Task: estimate the r2SCAN meta-GGA result for Mg10Cu9Si2 (space group Fmm2).
Answer: unit cell volume (84 atoms) 1299 Å³ and volume per atom 15.47 Å³

Q: What does MACE-MPA-0 (machine-learned potential) give for Ga6As5Sb (space group Cm)?
A: The volume of the unit cell (24 atoms) is 592.9 Å³.

Task: estimate the PET-OMat-S (machine-learned potential) result for hexagonal BaVSe3 (space group P63/mmc).
Answer: unit cell volume 256.5 Å³, number of formula units Z 2 and volume per atom 25.65 Å³

Task: estimate the r2SCAN meta-GGA result for rhombohedral CuBr<sub>3</sub> (space group R-3m, No. 166).
Answer: volume of the unit cell (hexagonal axes, 12 atoms) 315.3 Å³